GGA-PBEsol gives Sr2ZrCrO6 (P4/mmm) a volume of the unit cell of 126.4 Å³, a number of atoms in the cell of 10 and a volume per atom of 12.64 Å³.
LDA predicts that CaAu₂P (Cm, #8) has a conventional cell volume (8 atoms) of 166.0 Å³.
GGA-PBEsol gives Y₂AuCd (Fm3̄m, #225) a unit cell volume (Z = 4) of 376.8 Å³.
r2SCAN+U gives Li₂MnHfO₄ (P4₁, #76) a unit cell volume of 337.3 Å³ and a number of formula units Z of 4.
GGA-PBEsol predicts that HfTiSi4 (Amm2) has a unit-cell volume of 179.0 Å³ and a number of atoms in the cell of 12.
GGA-PBEsol predicts that BaZrTe3 (Cmmm) has a conventional cell volume of 686.2 Å³ and a number of atoms in the cell of 20.
r²SCAN predicts that Ba₃Ga₂Si₃ (Cmcm, #63) has a unit cell volume (32 atoms) of 889.6 Å³ and a volume per atom of 27.80 Å³.
PET-OMat-S (machine-learned potential) predicts that Fe (Fm3̄m, #225) has a unit cell volume (4 atoms) of 41.32 Å³.
PBE+U predicts that Mn11HgO16 (C2) has a unit cell volume (Z = 2) of 676.5 Å³ and a volume per atom of 12.08 Å³.
r2SCAN+rVV10 predicts that SnTaO₄ (P2/c, #13) has a unit cell volume of 305.0 Å³ and a number of atoms in the cell of 24.
PET-OMat-S+D3(BJ) (machine-learned potential) gives ScSb₃Se₂Te₄ (Pm, #6) a volume of the unit cell (Z = 1) of 291.4 Å³.
r²SCAN predicts that TiO₂ (C2, #5) has a unit-cell volume of 388.2 Å³ and a number of atoms in the cell of 30.
SG4 predicts that Sc2InYN4 (P2/m) has a cell volume V (Z = 1) of 98.36 Å³ and a volume per atom of 12.30 Å³.
AM05 gives TiNbGe₂Si₂ (F222, #22) a unit-cell volume (Z = 4) of 354.6 Å³.
r²SCAN predicts that t-ZrO₂ has a volume of the unit cell (6 atoms) of 67.80 Å³.
r²SCAN gives Sr₂CdO₃ (Pnma, #62) a cell volume V (Z = 4) of 406.1 Å³.